At the r2SCAN+rVV10 level, In5AgPo8 [No. 81] shows a cell volume V (14 atoms) of 523.6 Å³.
At the r2SCAN+D3(BJ)-ATM level, VNb3O10 [No. 6] shows a unit cell volume (Z = 1) of 173.0 Å³.
According to GFN1-xTB (tight binding), NiCo3Si8 [No. 65] has a cell volume V (24 atoms) of 333.4 Å³.
At the PET-OMAD-S (machine-learned potential) level, Sc2Se3 [No. 167] shows a unit cell volume (hexagonal axes) of 706.9 Å³ and a number of atoms in the cell of 30.
At the MACE-MPA-0 (machine-learned potential) level, NbTi2N3 [No. 71] shows a unit cell volume of 119.7 Å³ and a number of formula units Z of 2.
At the r²SCAN level, Pb2Mg2Cs4As3P [No. 42] shows a conventional cell volume of 1659 Å³ and a number of formula units Z of 4.
At the HSE12 level, AlNi7 [No. 139] (remark: doubtful: the cell isn't fully relaxed) shows a unit cell volume (Z = 2) of 177.5 Å³.
According to HSE, ordered IrPSe0.75S0.25 [No. 146] has a unit cell volume (hexagonal axes) of 574.3 Å³ and a number of atoms in the cell of 36.
According to PBE+rVV10L, MoHfSe4 [No. 123] has a unit cell volume (6 atoms) of 130.9 Å³.
According to HSEsol, Mg3CaBa2P4 [No. 115] has a cell volume V (Z = 1) of 247.4 Å³.
According to MACE-MPA-0 (machine-learned potential), anatase HfO2 [I41/amd] has a volume of the unit cell of 171.0 Å³ and a number of atoms in the cell of 12.
According to r²SCAN, Mo2TaN [No. 129] has a unit cell volume (8 atoms) of 105.6 Å³ and a volume per atom of 13.20 Å³.
At the HSE level, Mg3Cu6AlGa2 [C2/m] shows a cell volume V (24 atoms) of 344.4 Å³.
At the MACE-MPA-0 (machine-learned potential) level, Mg6S3Se2Te [R3m] shows a volume of the unit cell (hexagonal axes) of 949.4 Å³ and a number of atoms in the cell of 36.
According to GGA-PBEsol, IrRh5 [No. 123] has a unit cell volume of 81.58 Å³ and a number of formula units Z of 1.
At the GGA-PBEsol level, PbAu2Y2 [No. 136] shows a conventional cell volume (Z = 4) of 463.5 Å³.